Simulation summary

[DFT (r2SCAN)] Ta4CAs2N in P-3m1: total spin moment = 0.00 μB/formula unit
[DFT (r2SCAN)] ThPd3 in Pm-3m: total spin moment per formula unit = 0.00 μB
[DFT (r2SCAN)] CaYHf3N5 in R3m: magnetic moment per formula unit = 0.00 μB
[DFT (r2SCAN)] C1b MnNiSb: total spin moment = 4.02 μB per formula unit
[DFT (r2SCAN)] CaIrO3-type OsNaO3: magnetic moment = 0.00 μB per formula unit
[r2SCAN+rVV10] dirubidium tetrachlorochromate in I4/mmm: total spin moment per formula unit = 4.00 μB
[r2SCAN+rVV10] Na2Ag2NpTe4 in C2/m: net moment = 0.00 μB/formula unit
[r2SCAN+rVV10] Ca2SrI6 in P-31m: total magnetic moment = 0.00 μB per formula unit
[DFT (r2SCAN)] Co3Rh2 in I4/mmm: total spin moment = 6.98 μB/formula unit
[DFT (r2SCAN)] BaMoO4 in P3: magnetic moment = 0.00 μB per formula unit
[TPSS] Co3Ni in P63/mmc: net magnetic moment = 5.6 μB/formula unit
[r2SCAN+rVV10] NiMnP in P4/nmm (remark: other calculations of this phase find no net moment): total spin moment per formula unit = 3.71 μB
[DFT (r2SCAN)] MgBa in Pm-3m: magnetic moment per formula unit = 0.00 μB
[r2SCAN+rVV10] SnK2Te2 in Cmc21: total magnetic moment per formula unit = 0.00 Bohr magnetons
[r2SCANh] barium tetratitanate in Pmmn: total magnetic moment = 0.00 μB/formula unit
[hybrid DFT (HSE06)] MoBa3N3 in P63/m: total spin moment = 0.00 μB per formula unit
[r2SCANh] Ga8Ho3 in Immm (remark: 4f moments left out): total spin moment per formula unit = 0.00 μB
[vdW-DF3-opt2] Au3SBr in R3m: total magnetic moment per formula unit = 0.00 μB
[DFT (r2SCAN)] NaNiCo2O6 in C2/m (remark: the magnetic order is undecided): net moment per formula unit = 1.0 μB
[DFT (r2SCAN)] LaGdO2 in C2/m (remark: another spin order may be lower): magnetic moment = 6.94 μB/formula unit
[DFT (r2SCAN)] TiTeBr in Pm: net moment per formula unit = 1.00 μB
[rSCAN] Heusler SnCo2Zr in Fm-3m: magnetic moment per formula unit = 2.00 μB
[DFT (r2SCAN)] AlCrSr2O5 in Ima2: total magnetic moment per formula unit = 0.00 Bohr magnetons
[DFT (r2SCAN)] FeRh2Ge in I4/mmm: net magnetisation = 4.1 μB per formula unit